{"formula": "Ca2Ag3Au3Ga4", "sg": "Imm2", "xc": "DFT (r2SCAN)", "unit-cell volume (24 atoms) [Å³]": 467.7, "volume per atom [Å³]": 19.49}
{"formula": "CrO6Sb2", "sg": "C2/c", "xc": "r2SCAN+U", "unit cell volume (Z = 8) [Å³]": 825.1, "volume per atom [Å³]": 11.46}
{"formula": "Ag2InSn", "sg": "P-6m2", "xc": "PET-MAD-S 1.6 (machine-learned potential)", "conventional cell volume [Å³]": 85.33, "number of atoms in the cell": 4}
{"formula": "Ag2AuMg6Rh2Y6Zn", "sg": "P-6", "xc": "DFT (r2SCAN)", "volume of the conventional unit cell (Z = 1) [Å³]": 401.8, "volume per atom [Å³]": 22.32}
{"formula": "MoCr2Si6", "sg": "C222", "xc": "PET-OMat-S (machine-learned potential)", "unit cell volume (18 atoms) [Å³]": 224.9}
{"formula": "TiNb3Co8", "sg": "P-4m2", "xc": "DFT-PBEsol", "unit-cell volume [Å³]": 144.6, "number of atoms in the cell": 12, "volume per atom [Å³]": 12.05}
{"formula": "Ba3MnO5", "sg": "I4/mcm", "xc": "r2SCAN+U", "unit cell volume [Å³]": 623.5, "number of formula units Z": 4}
{"formula": "RuNi2Al2Ge", "sg": "I4/mmm", "xc": "DFT-PBEsol", "conventional cell volume (Z = 4) [Å³]": 295.7, "volume per atom [Å³]": 12.32}
{"formula": "Co8Fe", "sg": "I4/mmm", "xc": "DFT (r2SCAN)", "unit cell volume (18 atoms) [Å³]": 195.8}
{"formula": "Th5AsP4", "sg": "Immm", "xc": "DFT (r2SCAN)", "unit cell volume [Å³]": 512.8, "number of formula units Z": 2, "volume per atom [Å³]": 25.64}
{"formula": "Na3Cd2Cl7", "sg": "I4/mmm", "xc": "DFT (r2SCAN)", "unit cell volume (Z = 2) [Å³]": 648.1, "volume per atom [Å³]": 27.00}
{"formula": "Al3Hf2MnTi", "sg": "P6mm", "xc": "WC", "remark": "doubtful", "conventional cell volume [Å³]": 115.5, "number of atoms in the cell": 7, "volume per atom [Å³]": 16.51}
{"formula": "S4Se4TaV3", "sg": "P3m1", "xc": "HSE06+D3(BJ)", "remark": "doubtful", "cell volume [Å³]": 216.7, "number of atoms in the cell": 12, "volume per atom [Å³]": 18.05}
{"formula": "NbPt4W3", "sg": "I4/mmm", "xc": "r2SCAN+D3(BJ)", "cell volume [Å³]": 244.7, "number of formula units Z": 2}
{"formula": "Ge3Y", "sg": "Cmcm", "xc": "CHGNet 0.3.0 (machine-learned potential)", "unit cell volume (16 atoms) [Å³]": 339.0}
{"formula": "Sc8ZrN6", "sg": "R-3", "xc": "DFT (r2SCAN)", "volume of the unit cell (hexagonal axes) [Å³]": 639.9, "number of atoms in the cell": 45}
{"formula": "MgSe4Y2 spinel", "xc": "DFT (r2SCAN)", "unit cell volume [Å³]": 1574, "number of atoms in the cell": 56}
{"formula": "Sn3AsTe2", "sg": "I4/mmm", "xc": "DFT (LDA)", "unit cell volume [Å³]": 333.5, "number of formula units Z": 2}
{"formula": "AlPd3Y4", "sg": "Pmm2", "xc": "DFT (r2SCAN)", "unit cell volume (Z = 1) [Å³]": 184.1}
{"formula": "CaTh31", "sg": "Pm-3m", "xc": "DFT (r2SCAN)", "unit cell volume (Z = 1) [Å³]": 1034, "volume per atom [Å³]": 32.30}
{"formula": "CdHgSe3TeZn2", "sg": "P1", "xc": "PBE0", "unit cell volume [Å³]": 218.6, "number of atoms in the cell": 8}
{"formula": "FeMg3O8Si2", "sg": "Pmc21", "xc": "PBE+U", "cell volume [Å³]": 304.4, "number of formula units Z": 2, "volume per atom [Å³]": 10.87}
{"formula": "IO3Rb", "sg": "R3m", "xc": "DFT-PBE", "volume of the unit cell (hexagonal axes, Z = 3) [Å³]": 300.5, "volume per atom [Å³]": 20.03}
{"formula": "MnNiZn", "sg": "I4mm", "xc": "DFT (r2SCAN)", "unit cell volume [Å³]": 76.14, "number of atoms in the cell": 6}